Simulation summary

YMg2SnN [P4/mmm, No. 123]; r2SCAN; interband ε2 (3 eV) 15; interband ε2 (5 eV) 7.4